r2SCAN + spin-orbit coupling gives C24H24N2O2 (space group P-1) a spin-splitting energy ΔE (VB) of 0.00 meV, a valence-band spin-splitting coefficient α of 0.00 eV Å, a spin splitting ΔCB of 0.00 meV and a k-linear conduction-band spin-splitting coefficient of 0.00 eV Å.

r2SCAN+rVV10 gives Fd-3m TiW(100) [bcc (100)] on R-3m CuAlO2(01-12) (remark: this method failed a lab check: work of separation) an ideal work of separation of 2.04 J/m2.

r2SCAN+rVV10 predicts that the MgSiAs₂ (001)/ZnSe (100) interface, lattice match 2 has a work of separation W_sep of 2.14 J/m2, a closest atomic contact across the interface of 2.38 Å and an interface dipole of -1.22 eV.

r2SCAN+rVV10 predicts that orthorhombic CsCu₂TaSe₄ (space group Ama2) has an E_f of -0.89 eV/atom.